EAM (force field) gives FeNi [C2/m] a conventional cell volume of 45.34 Å³ and a number of formula units Z of 2.
r²SCAN predicts that LaScPtPdZn4 [Amm2] has a volume of the unit cell (Z = 2) of 293.6 Å³.
r²SCAN+rVV10 gives Sn(OH)Cl [P-1] a volume of the conventional unit cell (8 atoms) of 140.6 Å³.
BEEF-vdW predicts that AlIn$_{4}$Sb$_{3}$P$_{2}$ [Cm] has a cell volume V of 626.8 Å³, a number of formula units Z of 2 and a volume per atom of 31.34 Å³.